First-principles data

[r²SCAN+rVV10] TiAl(101) bonded to ruthenium diboride-type RuB₂(210) (remark: this method failed its lab check): work of separation W_sep = 3.96 J/m2, effective work of adhesion min(W_sep, 2γ_metal) = 3.96 J/m2, contact angle (CA) = 21 °
[r²SCAN+rVV10] cubic NbN(100)/rhombohedral AlF₃(011̄2) interface (remark: this method failed a lab check: work of separation): work of separation W_sep = 0.55 J/m2
[r²SCAN+rVV10] cubic LuRh₂(100)/tetragonal YSi₂(001) interface: work of separation W_sep = 4.13 J/m2, shortest interatomic distance across the interface = 2.29 Å, ΔΦ (LuRh₂ relative to YSi₂) = -0.51 eV
[r²SCAN+rVV10] hexagonal AlN(0001)A/hexagonal Sc₂O₂S(0001) interface: work of separation W_sep = 3.55 J/m2, shortest interatomic distance across the interface = 1.78 Å, interface dipole Δ = -1.86 eV
[r²SCAN+rVV10] rhombohedral YOF(0001)/tetragonal CuAlS₂(101) interface: work of separation W_sep = 0.48 J/m2, shortest interatomic distance across the interface = 1.70 Å, interface dipole Δ = -1.53 eV
[r²SCAN+rVV10] rhombohedral Bi₂Se₃(0001)/tetragonal SrO₂(001) interface: work of separation W_sep = 0.35 J/m2, shortest interatomic distance across the interface = 3.15 Å, interface dipole Δ = 0.04 eV
[r²SCAN+rVV10] cubic TiC(100)/hexagonal Cr₂AlC(101̄0) interface: work of separation W_sep = 1.64 J/m2, shortest interatomic distance across the interface = 1.98 Å, ΔΦ (TiC relative to Cr₂AlC) = 0.18 eV
[r²SCAN+rVV10] orthorhombic LaRh(010)/tetragonal AlInP₂(001) [zincblende (100)] interface (remark: this method failed a lab check: work of separation): work of separation W_sep = 1.77 J/m2
[r²SCAN+rVV10] Pnma Sb2S3(100) on I4mm BaSrTi2O6(100) [perovskite (110)]: work of separation W_sep = 0.33 J/m2, shortest interatomic distance across the interface = 2.66 Å, interface dipole Δ = -0.26 eV
[r²SCAN+rVV10] cubic Pd(100)/cubic TiPtSn(100) interface (remark: this method failed a lab check: work of separation): work of separation W_sep = 3.73 J/m2
[r²SCAN+rVV10] W(110) [Im3̄m]/cubic TaIr₃(110) interface: work of separation W_sep = 5.93 J/m2, shortest interatomic distance across the interface = 2.51 Å, ΔΦ (W relative to TaIr₃) = 0.408 eV
[r²SCAN+rVV10] hexagonal Zr(0001)/hexagonal WS₂(0001) interface, coincidence cell 2 (remark: this method failed a lab check: work of separation): work of separation W_sep = 1.49 J/m2
[r²SCAN+rVV10] cubic TaN(100)/cubic ScRh₃(100) interface: work of separation W_sep = 3.96 J/m2, shortest interatomic distance across the interface = 2.31 Å, ΔΦ (TaN relative to ScRh₃) = -1.87 eV
[r²SCAN+rVV10] rhombohedral KPrO₂(101̄4)/cubic Sc₄C₃(100) interface: work of separation W_sep = 1.06 J/m2, shortest interatomic distance across the interface = 2.10 Å, interface dipole Δ = -2.61 eV
[r²SCAN+rVV10] cubic K₂Se(110)/tetragonal BaSrTi₂O₆(100) [perovskite (110)] interface: work of separation W_sep = 0.589 J/m2, shortest interatomic distance across the interface = 2.65 Å, interface dipole Δ = -0.997 eV
[r²SCAN+rVV10] rhombohedral MgPSe₃(0001)/hexagonal WSe₂(0001) interface: work of separation W_sep = 0.270 J/m2, shortest interatomic distance across the interface = 3.64 Å, interface dipole Δ = -0.00797 eV
[r²SCAN+rVV10] cubic NbFeSb(100)/cubic BaSnO₃(100) interface, coincidence cell 2: work of separation W_sep = 2.43 J/m2, shortest interatomic distance across the interface = 1.95 Å, interface dipole Δ = 0.0997 eV
[r²SCAN+rVV10] tetragonal CuGaTe₂(110)/trigonal CaMg₂Sb₂(101̄1) interface: work of separation W_sep = 0.353 J/m2, shortest interatomic distance across the interface = 2.68 Å, interface dipole Δ = 1.01 eV
[r²SCAN+rVV10] cubic ScSe(100)/cubic GaN(110) interface (remark: this method failed a lab check: work of separation): work of separation W_sep = 1.56 J/m2
[r²SCAN+rVV10] cubic Nb(110)/monoclinic ScAl₃N₄(010) [wurtzite (11-20)] interface (remark: this method failed a lab check: work of separation): work of separation W_sep = 2.42 J/m2
[r²SCAN+rVV10] trigonal AgScSe₂(101̄0)/hexagonal MoSe₂(0001) interface: work of separation W_sep = 0.256 J/m2, shortest interatomic distance across the interface = 3.40 Å, interface dipole Δ = 0.0354 eV
[r²SCAN+rVV10] cubic Co₂MnSi(110)/tetragonal ZnSnP₂(110) interface (remark: this method failed a lab check: work of separation): work of separation W_sep = 2.63 J/m2
[r²SCAN+rVV10] Os(0001) bonded to CuAl2-type Mo₂B(101): work of separation W_sep = 5.41 J/m2, effective work of adhesion min(W_sep, 2γ_metal) = 5.41 J/m2, contact angle (CA) = 61 °, film–substrate separation = 1.85 Å
[r²SCAN+rVV10] orthorhombic CaAg(001)/tetragonal SrTiN₂(001) interface (remark: this method failed a lab check: work of separation): work of separation W_sep = 0.93 J/m2
[r²SCAN+rVV10] hexagonal Ti₂AlN(0001)/cubic Ir(111) interface: work of separation W_sep = 6.54 J/m2, shortest interatomic distance across the interface = 2.40 Å, ΔΦ (Ti₂AlN relative to Ir) = -0.71 eV
[r²SCAN+rVV10] rhombohedral AgScO₂(0001)/orthorhombic BeSiN₂(100) interface: work of separation W_sep = 1.53 J/m2, shortest interatomic distance across the interface = 2.11 Å, interface dipole Δ = -0.62 eV
[r²SCAN+rVV10] R-3m Bi2Se3(0001) on P63/mmc Li3As(0001): work of separation W_sep = 0.613 J/m2, shortest interatomic distance across the interface = 2.91 Å, interface dipole Δ = 1.95 eV
[r²SCAN+rVV10] Im-3m Na(100) on Fm-3m MgO(100) (remark: this method failed a lab check: work of separation): work of separation W_sep = 0.342 J/m2
[r²SCAN+rVV10] tetragonal LaOCl(001)/tetragonal PdS(001) interface: work of separation W_sep = 0.39 J/m2, shortest interatomic distance across the interface = 2.56 Å, interface dipole Δ = -0.66 eV
[r²SCAN+rVV10] cubic LaRh₂(110)/cubic Au(111) interface: work of separation W_sep = 2.79 J/m2, shortest interatomic distance across the interface = 2.69 Å, ΔΦ (LaRh₂ relative to Au) = -2.30 eV
[r²SCAN+rVV10] rhombohedral HgIn(011̄2)/rhombohedral BaTiF₆(011̄2) interface (remark: this method failed a lab check: work of separation): work of separation W_sep = 0.34 J/m2
[r²SCAN+rVV10] R-3m Sr3P2O8(0001) on F-43m GaP(110): work of separation W_sep = 0.270 J/m2, shortest interatomic distance across the interface = 3.23 Å, interface dipole Δ = -0.527 eV